Ti4Al3 intermetallic (space group P6/mmm, #191), uniaxial strain ε = +2% along [11-20] by DFT (PBEsol) → volume 16.1 Å³/atom
CuInHfSe2S (space group Cmcm, #63) by r2SCAN meta-GGA → electron mass (along a) 0.24 m_e, electron mass (along c) 1.2 m_e, electron mass (along b) 2.0 m_e
Ca3WO6 (space group C2/m) by r2SCAN meta-GGA → bulk modulus 130 GPa
tungsten cobalt boride (WCo2B4) (space group Immm, #71) by r2SCAN meta-GGA → permittivity at 633 nm (ε1) 2.0, permittivity at 633 nm (ε2) 27